DFT results

[r²SCAN+rVV10] C10H18O4S2 (P21/c): cell volume per atom = 9 Å³ per atom
[DFT (r2SCAN)] UPd2Sn (Pnma): U 6d PDOS at E_F (states/eV/U atom) = 0.52, U 5f PDOS at E_F (states/eV/U atom) = 1.52, Pd 4d PDOS at E_F (states/eV/Pd atom) = 0.24, Sn 5s PDOS at E_F (states/eV/Sn atom) = 0.022, Sn 5p PDOS at E_F (states/eV/Sn atom) = 0.37
[r²SCAN + SOC] TiFeCo2 (P4/mmm): Co orbital moment for magnetization along the c axis = 0.049 Bohr magnetons, Co orbital magnetic moment (spin quantization axis along a) = 0.048 Bohr magnetons
[DFT (r2SCAN)] Sr2InSn5 (Immm): electric field gradient V_zz at Sr = 6.77 ×10²¹ V/m², asymmetry parameter of the electric field gradient at Sr = 0.11, abs(C_Q) for Sr = 49.9 MHz, highest zero-field quadrupole resonance frequency of the Sr nuclei = 8.31 MHz, electric field gradient V_zz at In = -6.67 ×10²¹ V/m², asymmetry parameter of the electric field gradient at In = 0.57
[r²SCAN with HSE06 band edges] Ba2NdSbO6 (R-3), Si_Sb defect, in the growth that favours it most (remark: further charges may be stable): defect formation energy at mid-gap = 2.11 eV
[r²SCAN+rVV10] KAcZnS3 (P21/m): E_hull = 88 meV atom⁻¹, cohesive energy = 4.31 eV/atom, density = 4.08 g/cm^3, spin-orbit-corrected formation energy per atom = -1.697 eV/atom
[N12] CuBC4N4 (P-43m), +2.4% biaxial strain in the (111) plane, other dimensions held: calculated energy gap = 3.3 eV
[DFT (r2SCAN)] ordered Sc2Se0.5S2.5(100) (C2/m), outermost layer Sc, subsurface 2 S: γ_surf = 0.5 J m⁻²
[DFT (r2SCAN)] ScFe2Ge (P63/mmc): heat of formation = -0.1 eV/atom
[DFT (r2SCAN)] Ta3Mo2Cr (Cmmm): net magnetic moment μ = 0.0 μB per atom
[rev-vdW-DF2] YCuAu2 (I4/mmm), on the lattice of YPtAu2: average DOS within approximately ±0.2 eV of the Fermi level = 0.544 states/eV per atom, average v_F = 4.669 10⁵ m/s
[DFT (r2SCAN)] CuHg2InS4 (Pmn21): Cu 3d PDOS at E_F (states/eV/Cu atom) = 0.010, Hg 5d PDOS at E_F (states/eV/Hg atom) = 0.00, In 5s PDOS at E_F (states/eV/In atom) = 0.00, In 5p PDOS at E_F (states/eV/In atom) = 0.00, S 3p PDOS at E_F (states/eV/S atom) = 0.003
[PET-OMat-S (machine-learned potential)] TaMoVCrC2 (P4mm), -1% uniaxial strain along [110] (remark: without LO-TO splitting): top zone-centre optical mode = 650 cm-1
[PET-OMAD-S (machine-learned potential)] Ga3B2P3Sb2 (R3m), -0.5% biaxial strain in the (0001) plane (remark: without LO-TO splitting): top zone-centre optical mode = 691 cm-1
[MACE-MPA-0 (machine-learned potential)] CuGeAsS (R3m): heat of formation = -0.2 eV/atom
[DFT (r2SCAN)] La2Pd2Ge3 (Cmcm): unscreened Drude plasma energy = 2.32 eV, minimum principal-axis bare plasma energy ħω_p,min = 1.76 eV, lowest-energy plasmon = 13.62 eV, fraction of incident sunlight absorbed by an opaque specimen = 49 %, T_lum (film thickness 10 nm) = 23 %, spectral extent of optical hyperbolicity = 0.00 eV
[r²SCAN+U] Ba2CoWO6 (Fm-3m), at 600 K: third- to second-order force ratio F_3/F_2 in percent at classical thermal displacements = 23, 100 × τ_4ph⁻¹/τ_total⁻¹ for heat-carrying modes = 15, percentage contribution of tunneling to thermal conductivity = 14
[DFT (r2SCAN)] MgAg3Zn8 (P3m1): small-sphere absorption in water over the 400–700 nm range = 8.9 μm²/μm³, small-sphere absorption in water over the 700–1350 nm range = 3.2 μm²/μm³
[DFT (r2SCAN)] LaInF6 (Fm-3m) (remark: has imaginary modes; without LO-TO splitting): top zone-centre optical mode = 590 cm-1
[r²SCAN+rVV10] CaYAgSe3 (P21/m): E_hull = 36 meV atom⁻¹, cohesive energy = 4.67 eV/atom, density = 5.35 g/cm^3
[DFT (r2SCAN)] WPt (Pmma) (remark: without LO-TO splitting): top zone-centre optical mode = 186 cm-1
[DFT (r2SCAN)] CuAg6 (C2/m): electric field gradient V_zz at Cu = -0.44 ×10²¹ V/m², asymmetry parameter of the electric field gradient at Cu = 0.87, abs(C_Q) for Cu = 2.36 MHz, highest zero-field quadrupole resonance frequency of the Cu nuclei = 1.32 MHz
[r²SCAN+rVV10 with HSE06 band edges] Fm-3m GeTe(110) with a Cmc21 Y3GaO6(110) overlayer: E_v(Y3GaO6) - E_v(GeTe) = -3.51 eV, E_c(Y3GaO6) - E_c(GeTe) = 1.64 eV
[hybrid DFT (HSE06)] HgCdSTe (R3m), -1% biaxial strain in the (0001) plane: calculated energy gap = 0.0 eV